DFT results

crystal	symmetry	functional	result
Sm3Os4Ge13	Pm-3n	DFT (r2SCAN)	avg. Bader charge (Sm) 1.62 e; avg. Bader charge (Os) -0.96 e; avg. Bader charge (Ge) -0.08 e
C10H12O4	P21	r²SCAN+rVV10	avg. Bader charge (C) 0.40 e; avg. Bader charge (H) 0.06 e; avg. Bader charge (O) -1.17 e
Bi2 Ca1 Mg1 Na2	Pmc21	r²SCAN+rVV10	avg. Bader charge (Na) 0.80 e; avg. Bader charge (Ca) 1.39 e; avg. Bader charge (Mg) 1.46 e; avg. Bader charge (Bi) -2.23 e
Pt3 Rh1 W1	C2/c	DFT (r2SCAN)	avg. Bader charge (W) 1.35 e; avg. Bader charge (Rh) -0.06 e; avg. Bader charge (Pt) -0.43 e
Ag2 As1 Ba1 Se4	I222	r²SCAN+rVV10	avg. Bader charge (Ag) 0.28 e; avg. Bader charge (Ba) 1.48 e; avg. Bader charge (As) 0.61 e; avg. Bader charge (Se) -0.66 e
Ba2 Co2 F9 Fr1	R3m	r²SCAN+U	avg. Bader charge (Fr) 0.94 e; avg. Bader charge (Ba) 1.74 e; avg. Bader charge (Co) 1.52 e; avg. Bader charge (F) -0.83 e
Ag2 Cd1 S1 Sn1 Te3	Cm	r²SCAN+rVV10	avg. Bader charge (Ag) 0.22 e; avg. Bader charge (Cd) 0.69 e; avg. Bader charge (Sn) 1.00 e; avg. Bader charge (Te) -0.43 e; avg. Bader charge (S) -0.84 e
La5C2I9	P-1	r²SCAN+rVV10	avg. Bader charge (La) 1.77 e; avg. Bader charge (C) -1.33 e; avg. Bader charge (I) -0.68 e
Ag1 Cu4 Sm1	F-43m	DFT (r2SCAN)	avg. Bader charge (Sm) 1.48 e; avg. Bader charge (Cu) -0.27 e; avg. Bader charge (Ag) -0.39 e
Ca1 Pt2 Zn5	Immm	DFT (r2SCAN)	avg. Bader charge (Ca) 1.44 e; avg. Bader charge (Pt) -1.32 e; avg. Bader charge (Zn) 0.24 e
Pb2TiVO6	I4mm	r²SCAN+U	avg. Bader charge (Pb) 1.42 e; avg. Bader charge (Ti) 2.30 e; avg. Bader charge (V) 2.15 e; avg. Bader charge (O) -1.22 e
C10H7NO2	P-1	r²SCAN+rVV10	avg. Bader charge (C) 0.29 e; avg. Bader charge (H) 0.09 e; avg. Bader charge (O) -1.17 e; avg. Bader charge (N) -1.21 e
ullmannite-type BiIrS	-	DFT (r2SCAN)	avg. Bader charge (Bi) 0.78 e; avg. Bader charge (Ir) -0.17 e; avg. Bader charge (S) -0.61 e
Ca4In2N	I41/amd	DFT (r2SCAN)	avg. Bader charge (Ca) 1.33 e; avg. Bader charge (In) -1.62 e; avg. Bader charge (N) -2.07 e
C2 Sn1 Te1 Ti4	P-6m2	DFT (r2SCAN)	avg. Bader charge (Ti) 1.51 e; avg. Bader charge (Sn) -0.87 e; avg. Bader charge (C) -2.11 e; avg. Bader charge (Te) -0.96 e
RbCo2SbCl8	R-3	r²SCAN+U+rVV10	avg. Bader charge (Rb) 0.90 e; avg. Bader charge (Co) 1.22 e; avg. Bader charge (Sb) 1.72 e; avg. Bader charge (Cl) -0.63 e
Hf3IrCu2Al3	P-62m	DFT (r2SCAN)	avg. Bader charge (Hf) 1.55 e; avg. Bader charge (Ir) -4.24 e; avg. Bader charge (Cu) -2.38 e; avg. Bader charge (Al) 1.45 e
cubic Sc2O3	Ia-3	DFT (r2SCAN)	avg. Bader charge (Sc) 2.09 e; avg. Bader charge (O) -1.40 e
Cu1 Ga1 Pt3	C2/c	DFT (r2SCAN)	avg. Bader charge (Pt) -0.45 e; avg. Bader charge (Cu) 0.40 e; avg. Bader charge (Ga) 0.94 e
Cs1 Gd1 Se2 Te1 Zn1	Cmcm	r²SCAN+rVV10	avg. Bader charge (Cs) 0.81 e; avg. Bader charge (Gd) 1.84 e; avg. Bader charge (Zn) 0.63 e; avg. Bader charge (Te) -0.97 e; avg. Bader charge (Se) -1.15 e
C9H7IN2O	P-1	r²SCAN+rVV10	avg. Bader charge (C) 0.30 e; avg. Bader charge (H) 0.14 e; avg. Bader charge (O) -1.24 e; avg. Bader charge (N) -1.30 e; avg. Bader charge (I) 0.12 e
Ge4 Rh2 Sc3	C2/m	DFT (r2SCAN)	avg. Bader charge (Sc) 1.57 e; avg. Bader charge (Rh) -0.96 e; avg. Bader charge (Ge) -0.70 e
Pd2 Y4 Zn1	R-3m	DFT (r2SCAN)	avg. Bader charge (Y) 1.51 e; avg. Bader charge (Pd) -2.40 e; avg. Bader charge (Zn) -1.23 e
K2Ni2TeO6	C2/m	r²SCAN+U	avg. Bader charge (K) 0.86 e; avg. Bader charge (Ni) 1.30 e; avg. Bader charge (Te) 3.33 e; avg. Bader charge (O) -1.27 e
Cu2 Sc3 Y1	Pmc21	DFT (r2SCAN)	avg. Bader charge (Y) 1.30 e; avg. Bader charge (Sc) 1.17 e; avg. Bader charge (Cu) -2.41 e
Ca1 Ir1 La2 O6	P21/c	DFT (r2SCAN)	avg. Bader charge (Ca) 1.53 e; avg. Bader charge (La) 2.14 e; avg. Bader charge (Ir) 1.73 e; avg. Bader charge (O) -1.26 e
Cl1 Cs2 N3	P4/mbm	r²SCAN+rVV10	avg. Bader charge (Cs) 0.86 e; avg. Bader charge (N) -0.29 e; avg. Bader charge (Cl) -0.85 e
TiNb2Rh	P4mm	DFT (r2SCAN)	avg. Bader charge (Ti) 1.10 e; avg. Bader charge (Nb) 0.15 e; avg. Bader charge (Rh) -1.40 e
Cu1 Na1 S2 Sr1	P2/c	DFT (r2SCAN)	avg. Bader charge (Na) 0.84 e; avg. Bader charge (Sr) 1.56 e; avg. Bader charge (Cu) 0.22 e; avg. Bader charge (S) -1.31 e
B12 Ba1 Sr1	Fm-3m	DFT (r2SCAN)	avg. Bader charge (Ba) 1.43 e; avg. Bader charge (Sr) 1.55 e; avg. Bader charge (B) -0.25 e
Cu15 Si1 Zn4	P4/mmm	DFT (r2SCAN)	avg. Bader charge (Cu) -0.06 e; avg. Bader charge (Zn) 0.23 e; avg. Bader charge (Si) 0.04 e
Ir2FeGa	Fm-3m	DFT (r2SCAN)	avg. Bader charge (Ir) -0.85 e; avg. Bader charge (Fe) 0.88 e; avg. Bader charge (Ga) 0.82 e